Calculated properties

Task: estimate the PET-MAD-S 1.6 (machine-learned potential) result for β-quartz germanium dioxide [P6222, No. 180].
Answer: cell volume V (9 atoms) 147.6 Å³ and volume per atom 16.40 Å³